{"compound": "tetragonal Ta₂CrZn intermetallic", "space_group": "P4/mmm", "method": "MS-PBEl", "cell volume V (4 atoms) [Å³]": 60.59, "volume per atom [Å³]": 15.15}
{"compound": "monoclinic lanthanum gallium carbide La₃GaC", "space_group": "C2/m", "method": "SevenNet-0 (machine-learned potential)", "remark": "doubtful: it relaxed to a cell whose proportions differ from the given one's by over 8%", "unit cell volume [Å³]": 552.1, "number of formula units Z": 4, "volume per atom [Å³]": 27.61}
{"compound": "rhombohedral SiTe", "space_group": "R3m", "method": "r²SCAN", "volume of the unit cell (hexagonal axes) [Å³]": 151.8, "number of formula units Z": 3}
{"compound": "orthorhombic magnesium sulfide MgS", "space_group": "Pmmn", "method": "LDA", "unit cell volume (Z = 6) [Å³]": 282.3, "volume per atom [Å³]": 23.53}
{"compound": "antifluorite Mg2Sn", "space_group": "Fm-3m", "method": "r²SCAN", "volume of the unit cell [Å³]": 308.5, "number of atoms in the cell": 12}
{"compound": "orthorhombic calcium magnesium silicide CaMgSi", "space_group": "Pnma", "method": "r²SCAN0", "volume of the conventional unit cell (12 atoms) [Å³]": 273.2, "volume per atom [Å³]": 22.77}
{"compound": "orthorhombic scandium tantalum boride Sc₅Ta₂B₁₂", "space_group": "Immm", "method": "r²SCAN", "volume of the conventional unit cell [Å³]": 388.7, "number of formula units Z": 2}
{"compound": "tetragonal Co₄Mo₃ intermetallic", "space_group": "I4/mmm", "method": "r²SCAN", "unit cell volume (Z = 2) [Å³]": 175.5}
{"compound": "BaZn2O3", "space_group": "Immm", "method": "MACE-MPA-0 (machine-learned potential)", "conventional cell volume [Å³]": 167.3, "number of atoms in the cell": 12}
{"compound": "monoclinic yttrium hafnium germanide YHf₁₅Ge₁₆", "space_group": "Cm", "method": "r²SCAN", "volume of the conventional unit cell [Å³]": 1178, "number of atoms in the cell": 64, "volume per atom [Å³]": 18.41}
{"compound": "monoclinic Ag₂O₆TeZn₂", "space_group": "C2/m", "method": "PBEsol", "cell volume [Å³]": 306.5, "number of formula units Z": 2}
{"compound": "tetragonal Ge₂La₅Te", "space_group": "I4/mcm", "method": "r²SCAN", "cell volume V [Å³]": 992.6, "number of formula units Z": 4}
{"compound": "orthorhombic Sr₅In intermetallic", "space_group": "Cmcm", "method": "r²SCAN", "conventional cell volume [Å³]": 1175, "number of atoms in the cell": 24}
{"compound": "Y5Re2O12", "space_group": "C2/m", "method": "r²SCAN", "unit cell volume (Z = 2) [Å³]": 497.4}
{"compound": "monoclinic AsGa₃Mo₃Si₂", "space_group": "C2", "method": "r²SCAN+rVV10", "volume of the conventional unit cell [Å³]": 259.0, "number of formula units Z": 2}
{"compound": "orthorhombic calcium manganese nitride Ca₃MnN₄", "space_group": "Pnma", "method": "r²SCAN", "unit cell volume [Å³]": 427.8, "number of formula units Z": 4}
{"compound": "tetragonal Ag₁₅CuN₃₂NbP₁₅", "space_group": "I4̄", "method": "r²SCANh", "cell volume (128 atoms) [Å³]": 1425}
{"compound": "orthorhombic AlB₃P₄", "space_group": "Pmm2", "method": "GFN1-xTB (tight binding)", "unit cell volume [Å³]": 296.4, "number of atoms in the cell": 16}
{"compound": "tetragonal YLu₅Ru₄Ni₂ intermetallic", "space_group": "I4/mmm", "method": "PET-OMat-S (machine-learned potential)", "unit-cell volume [Å³]": 443.2, "number of formula units Z": 2, "volume per atom [Å³]": 18.47}
{"compound": "Al2BAs3", "space_group": "Imm2", "method": "PET-OMAD-S (machine-learned potential)", "volume of the conventional unit cell [Å³]": 234.2, "number of formula units Z": 2}
{"compound": "hexagonal C₂GeSn₃", "space_group": "P6₃mc", "method": "PBEsol", "unit cell volume [Å³]": 234.6, "number of atoms in the cell": 12, "volume per atom [Å³]": 19.55}
{"compound": "CsSiCl3", "space_group": "R3m", "method": "r²SCAN+rVV10", "volume of the conventional unit cell (hexagonal axes) [Å³]": 467.6, "number of formula units Z": 3}
{"compound": "CsRb2AuPb3Sn", "space_group": "Pmn21", "method": "r²SCAN+rVV10", "cell volume [Å³]": 643.7, "number of formula units Z": 2}
{"compound": "CdI2-type HfS₂", "method": "PBE+D3(BJ)", "unit cell volume [Å³]": 64.56, "number of formula units Z": 1}
{"compound": "monoclinic CN₃V₄", "space_group": "P2/m", "method": "HSE06", "unit-cell volume [Å³]": 66.82, "number of formula units Z": 1}
{"compound": "Hf2TiO6", "space_group": "Pbcn", "method": "r²SCAN", "cell volume [Å³]": 413.6, "number of formula units Z": 4}
{"compound": "Ge5S2Se2Te", "space_group": "R3m", "method": "PBEsol", "remark": "doubtful: it relaxed to a cell whose proportions differ from the given one's by over 8%", "unit cell volume (hexagonal axes) [Å³]": 649.4, "number of formula units Z": 3}
{"compound": "orthorhombic Rh₄Ni intermetallic", "space_group": "Immm", "method": "PBEsol", "volume of the unit cell [Å³]": 129.5, "number of formula units Z": 2}
{"compound": "orthorhombic chromium germanide Cr₃Ge", "space_group": "Cmmm", "method": "PBE", "cell volume V [Å³]": 100.4, "number of atoms in the cell": 8}
{"compound": "monoclinic NiAu₃ intermetallic", "space_group": "C2/m", "method": "PET-OMat-S (machine-learned potential)", "unit cell volume [Å³]": 130.2, "number of atoms in the cell": 8}
{"compound": "trigonal indium gallium nitride In₂GaN₃", "space_group": "P3̄m1", "method": "PET-OMat-S+D3(BJ) (machine-learned potential)", "cell volume (6 atoms) [Å³]": 70.07}
{"compound": "AlBN2", "space_group": "Pmc21", "method": "PBEsol", "unit cell volume [Å³]": 64.38, "number of atoms in the cell": 8}